Simulation summary

| crystal | symmetry | functional | remark | total magnetic moment per formula unit [μB] |
|---|---|---|---|---|
| ScPdCoIn | F-43m | r2SCAN | other calculations of this phase find no net moment | 1.18 |
| rock-salt BaS | Fm-3m | vdW-DF-cx | - | 0.00 |
| SnCrCs2Cl6 | I4/mmm | HSE06 | - | 4.0 |
| Pt4Ni3Fe2 | Fmm2 | r2SCAN | another spin order may be lower | 10.30 |
| ScOI | C2/m | r2SCAN+D4 | - | 0.00 |
| Zn4Rh3Co | Im-3m | r2SCAN | - | 0.00 |
| Ru2PuSi2 | Fmmm | MVS | not the ground state | 0.01 |
| NiCr3Li3O8 | R-3m | r2SCAN | another spin order may be lower | 9.0 |
| Pt2HgZn | P4/mmm | r2SCAN | - | 0.00 |
| RbOH·H2O | Cm | r2SCAN+D3 | - | 0.00 |
| CrTa2Si6 | C222 | r2SCAN | - | 0.00 |
| Mo2V13 | P-1 | r2SCAN | - | 1.27 |